Simulation summary

According to DFT (r2SCAN), RhVO<sub>4</sub> in Cmcm, #63 has a cell volume of 288.2 Å³ and a number of atoms in the cell of 24. At the HSE12s level, rutile TiO2 in P42/mnm shows a unit cell volume (6 atoms) of 60.90 Å³. At the PET-OMat-S (machine-learned potential) level, SrCu<sub>3</sub>InS<sub>4</sub> in Ama2, #40 shows a conventional cell volume (36 atoms) of 739.2 Å³ and a volume per atom of 20.53 Å³. At the r2SCANh level, LiAlSn2P4 in I-4 shows a cell volume (16 atoms) of 365.1 Å³ and a volume per atom of 22.82 Å³. At the r2SCAN+rVV10 level, Ta<sub>3</sub>SiBi<sub>2</sub> in C2/m, #12 shows a volume of the unit cell of 521.8 Å³ and a number of formula units Z of 4. At the DFT (PBE) level, C40 CrSi<sub>2</sub> shows a unit cell volume of 107.0 Å³ and a number of formula units Z of 3. At the hybrid DFT (HSE06) level, LiSrBi in P4/nmm, #129 shows a volume of the unit cell (6 atoms) of 175.6 Å³ and a volume per atom of 29.26 Å³. At the PET-OMat-S (machine-learned potential) level, W6GaAl in Pm-3 shows a cell volume V (8 atoms) of 125.3 Å³ and a volume per atom of 15.66 Å³. According to PET-OMat-S (machine-learned potential), Sc<sub>4</sub>Rh<sub>2</sub>CoNi in C2/m, #12 has a cell volume V of 260.8 Å³ and a number of atoms in the cell of 16. At the r2SCAN+U level, NaZr<sub>2</sub>VF<sub>11</sub> in C2/m, #12 shows a conventional cell volume of 435.0 Å³, a number of formula units Z of 2 and a volume per atom of 14.50 Å³. At the r2SCAN+rVV10 level, monoclinic PdUS4 in P2/m shows a cell volume (6 atoms) of 130.7 Å³. At the r2SCAN+rVV10 level, Rb2Li2P2Se6 in C2/m shows a cell volume of 684.5 Å³, a number of atoms in the cell of 24 and a volume per atom of 28.52 Å³. At the DFT (r2SCAN) level, ZnAlAsS in Pmn2<sub>1</sub>, #31 shows a cell volume V (Z = 2) of 169.5 Å³. According to DFT (r2SCAN), TaVC in Cm, #8 has a unit cell volume (18 atoms) of 222.8 Å³. At the DFT (PBEsol) level, Pb<sub>3</sub>STe<sub>2</sub> in P-3m1, #164 shows a volume of the conventional unit cell (Z = 1) of 183.8 Å³. According to DFT (PBEsol), Pt2AgAu in P2/m has a unit cell volume of 63.04 Å³ and a number of atoms in the cell of 4.